Within r2SCAN, PdNbS2 (P6_3/mmc) is found to have a total spin moment of 0.00 μB/formula unit.
Within r2SCAN, LiBiPd2O4 (P4/nmm) is found to have a net magnetic moment of 0.00 μB/formula unit.